1. Mg2Pd5Te in Pbam: DFT-r2SCAN conventional cell volume (Z = 2) 259.4 Å³, volume per atom 16.21 Å³
2. Zr9O10 in Amm2: DFT-r2SCAN volume of the conventional unit cell (Z = 2) 474.2 Å³
3. NiAs-type MoN: DFT-r2SCAN unit cell volume (4 atoms) 40.02 Å³
4. AuCu2AsTe4 in P-42m: PET-MAD-S 1.6 (machine-learned potential) unit cell volume 225.6 Å³, number of atoms in the cell 8
5. BaPbSr2Hf2S8 in Amm2: DFT-PBEsol cell volume (Z = 2) 713.1 Å³
6. Ag2CuIn in P3m1: DFT-PBEsol volume of the conventional unit cell (Z = 1) 67.60 Å³
7. full-Heusler Ni2TiSn: DFT (LDA) volume of the conventional unit cell (16 atoms) 213.4 Å³
8. scheelite-type BaMoO4 in I41/a: DFT-HSE06 volume of the unit cell 404.4 Å³, number of atoms in the cell 24
9. SnPN3 in Amm2: DFT-PBEsol unit-cell volume 137.6 Å³, number of formula units Z 2, volume per atom 13.76 Å³
10. CrIrSi2 in P21/m: DFT-r2SCAN unit cell volume 109.8 Å³, number of formula units Z 2
11. SrSn2Se4 in Fdd2: optB88-vdW volume of the conventional unit cell (Z = 32) 6778 Å³
12. PdTaBO6 in Pna21: DFT-r2SCAN conventional cell volume 364.3 Å³, number of formula units Z 4
13. Cs2MgSnCl6 in Fm-3m: r²SCAN+rVV10 cell volume V 1177 Å³, number of atoms in the cell 40
14. CsScCl3 in P63/mmc: HSEsol volume of the unit cell (Z = 2) 282.9 Å³
15. KHgBi in R3m: r²SCAN+rVV10 unit-cell volume (hexagonal axes) 338.6 Å³, number of atoms in the cell 9
16. Ga3Pu(BO3)4 in C2: r²SCAN+U unit cell volume (Z = 2) 392.0 Å³
17. ScTaO4 in I41/a: DFT-PBEsol unit cell volume (24 atoms) 257.5 Å³
18. MgHf3N4 in Pm-3m: DFT-r2SCAN unit-cell volume (Z = 1) 90.24 Å³
19. Mo2CuNiAl8 in P4/mmm: DFT-PBE unit-cell volume 211.5 Å³, number of formula units Z 1, volume per atom 17.62 Å³
20. Ta4Nb3V in P4/mmm: DFT-PBEsol cell volume 136.4 Å³, number of formula units Z 1
21. Bi2Se in P-3m1: r²SCAN+D4 unit cell volume (Z = 3) 288.5 Å³
22. Bi6PuO12 in R-3: DFT-r2SCAN cell volume V (hexagonal axes, Z = 3) 918.8 Å³
23. CoGe7 in R-3m: DFT-r2SCAN unit cell volume (hexagonal axes) 2825 Å³, number of atoms in the cell 144
24. BiInNbTe5 in P21/m: r²SCAN+rVV10 unit-cell volume (Z = 8) 2079 Å³, volume per atom 32.49 Å³
25. Fe2Te3 in R-3: SevenNet-0 (machine-learned potential) unit cell volume (hexagonal axes) 622.9 Å³, number of formula units Z 6
26. Ta2MoSi in P42/n: DFT-r2SCAN volume of the unit cell 520.6 Å³, number of formula units Z 8
27. Ca2Cu4GaSi3 in P4mm: DFT-r2SCAN volume of the unit cell 164.1 Å³, number of atoms in the cell 10
28. Zr2AlSe in Cmcm: DFT-r2SCAN conventional cell volume (Z = 4) 321.1 Å³, volume per atom 20.07 Å³
29. MnRhPd6 in P4/mmm: DFT-r2SCAN (remark: doubtful) unit cell volume 118.4 Å³, number of formula units Z 1, volume per atom 14.80 Å³
30. Hg4Zn6SeSTe8 in Cm: Stillinger-Weber (force field) conventional cell volume 1159 Å³, number of atoms in the cell 40
31. SrGa2As2O7 in R32: DFT-r2SCAN cell volume V (hexagonal axes, 36 atoms) 582.8 Å³
32. Cu2HgGeTe3Se in Cm: r²SCAN+rVV10 unit-cell volume 428.6 Å³, number of atoms in the cell 16